DFT results

We ran r2SCAN on CuSc3O5 (P21/m) and found that its total spin moment per formula unit is 0.00 μB. When monoclinic SiB4CP4 (Cm) is calculated with r2SCAN+rVV10, the total spin moment per formula unit is 0.00 μB. We ran r2SCAN on Zr2Tl2C (P-3m1) and found that its total spin moment per formula unit is 0.00 μB. When tetragonal YBi2O4I (P4/mmm) is calculated with PBE, the total spin moment per formula unit is 0.00 μB.